DFT results

Task: estimate the r2SCAN+U result for Be₂MnF₆ (space group I-42m, tetragonal).
Answer: mass per unit volume 1.61 g/cc and energy relative to competing phases 84 meV atom⁻¹

Task: estimate the r2SCAN+rVV10 result for Li₅TcO₆ (space group C2/m, monoclinic).
Answer: total magnetic moment per atom 0.00 Bohr magnetons per atom

Task: estimate the r2SCAN result for monoclinic Cu2SiS3 (space group Cc).
Answer: total magnetic moment per atom 0.00 Bohr magnetons per atom

Q: What does r2SCAN+D3 give for SiH4 (space group I-42m)?
A: The computed energy gap is 7.17 eV.